Calculated properties

When MgMnPt$_2$ (Pmmm) (uniaxial strain ε = +0.75% along [110]) is calculated with DFT-PBEsol, the electronic density of states near the Fermi level (within about 0.4 eV) is 0.390 states/eV per atom, the frequency of the highest optical mode at Γ in the computed cell is 310.3 cm^-1, the largest on-site spin moment is 3.868 μ_B, the total energy per atom referenced to zero strain is 0.434 meV per atom and the uniaxial tensile stress (negative in compression) is 1.084 GPa.
When NiZn$_2$Al$_6$ (P31m) is calculated with DFT-r2SCAN, the electronic density of states near the Fermi level (within about 0.4 eV) is 0.284 states/eV per atom.
We ran r2SCAN+rVV10 on Ni$_4$AgSe$_8$ (F$\bar{4}$3m) (uniaxial strain ε = +1.6% along [111]) and found that its electronic density of states near the Fermi level (within about 0.4 eV) is 0.542 states/eV per atom, its total energy per atom referenced to zero strain is 0.982 meV per atom and its uniaxial tensile stress (negative in compression) is 1.029 GPa.
When a substitutional Bi impurity at the Cu site in L11 PtCu (R$\bar{3}$m) (1 in every 16 substituted) is calculated with MGGAC, the electronic density of states near the Fermi level (within about 0.4 eV) is 0.465 states/eV per atom.
When a substitutional Sn impurity at the Bi site in Sr$_3$BiO$_6$ (R$\bar{3}$) (1 in every 4 substituted) is calculated with TASK, the electronic density of states near the Fermi level (within about 0.4 eV) is 1.167 states/eV per atom.
When Sb substituting for P (8-fold site) in La2Cu2P3 (P-1) (1 in 12) is calculated with r2SCAN+SOC, the electronic density of states near the Fermi level (within about 0.4 eV) is 0.118 states/eV per atom.
When Sc$_6$FeCoAg$_4$ (Amm2) is calculated with DFT (LDA), the electronic density of states near the Fermi level (within about 0.4 eV) is 0.811 states/eV per atom.
When a neutral missing In atom in Sc$_5$In$_2$Al (I4/mmm) (32-atom supercell) is calculated with DFT (LDA), the electronic density of states near the Fermi level (within about 0.4 eV) is 1.272 states/eV per atom.
We ran DFT-PBEsol on Ba9Te2Se (C2/m) and found that its electronic density of states near the Fermi level (within about 0.4 eV) is 1.317 states/eV per atom, its modulus of rigidity (Hill average) is 5.16 GPa, its Young's modulus (Voigt–Reuss–Hill average) is 13.60 GPa, its frequency of the highest optical mode at Γ in the computed cell is 119.7 cm^-1, its mixing enthalpy with respect to R$\bar{3}$m Ba$_3$Se and R$\bar{3}$m Ba$_3$Te is 3.435 meV per atom and its isotropic Poisson ratio (VRH) is 0.318.
When IrPtO$_4$ (Cmmm) is calculated with DFT (LDA), the electronic density of states near the Fermi level (within about 0.4 eV) is 0.544 states/eV per atom.
When a neutral Sr-on-Pt antisite defect in Sr$_2$CoPtN (P4/mmm) (30-atom supercell) is calculated with MGGAC, the electronic density of states near the Fermi level (within about 0.4 eV) is 0.404 states/eV per atom.
We ran DFT-r2SCAN on RhCo$_3$Ni$_2$Ga$_6$ (I4/mmm) (under biaxial strain of -3% in the (110) plane) and found that its electronic density of states near the Fermi level (within about 0.4 eV) is 0.347 states/eV per atom, its spin polarization near the Fermi level is 4.85 %, its largest on-site spin moment is 1.123 μ_B, its total energy per atom referenced to zero strain is 12.51 meV per atom and its average in-plane normal stress (+ tensile, − compressive) is -5.498 GPa.